At the PBEsol level, Si: silicon with 3 O added, structure 44a588 shows an energy relative to the initial configuration of -0.68 eV.